compound & symmetry & functional & result \\
\hline
Ag$_2$Au$_2$Ga & #63 & DFT (r2SCAN) & ρλ along the worst axis 12.3 ×10⁻¹⁶ Ω m² \\
Cr3FeIr12 & P4/mmm & DFT (r2SCAN) & ρλ along the worst axis 12.1 ×10⁻¹⁶ Ω m²; spin polarization of the current 23 % \\
ZrMnSb2 & P-3m1 & DFT (r2SCAN) & ρλ along the worst axis 20.6 ×10⁻¹⁶ Ω m²; spin polarization of the current 29 % \\
LaCu$_2$As$_2$ & #129 & DFT (r2SCAN) & ρλ along the worst axis 178 ×10⁻¹⁶ Ω m² \\
BaLaS$_2$ & #194 & r2SCAN+rVV10 & ρλ along the worst axis 23.7 ×10⁻¹⁶ Ω m² \\
Ti2Pd2Sn & Cmcm & DFT (r2SCAN) & ρλ along the worst axis 31.1 ×10⁻¹⁶ Ω m²; spin polarization of the current -13 % \\
Mg$_2$ZnIn$_3$ & #8 & DFT (r2SCAN) & ρλ along the worst axis 11.2 ×10⁻¹⁶ Ω m² \\
SrCuAgGe2 & I-4m2 & DFT (r2SCAN) & ρλ along the worst axis 16.7 ×10⁻¹⁶ Ω m² \\
La$_4$MgAgZn$_2$ & #166 & DFT (r2SCAN) & ρλ along the worst axis 20.8 ×10⁻¹⁶ Ω m² \\
Ag$_7$ScF$_{12}$ & #148 & DFT (r2SCAN) & ρλ along the worst axis 806 ×10⁻¹⁶ Ω m²; spin polarization of the current -100 % \\
YMg$_4$Pt$_2$ & #136 & DFT (r2SCAN) & ρλ along the worst axis 17.7 ×10⁻¹⁶ Ω m² \\
Nb2PdPt6 & C2/m & DFT (r2SCAN) & ρλ along the worst axis 22.9 ×10⁻¹⁶ Ω m² \\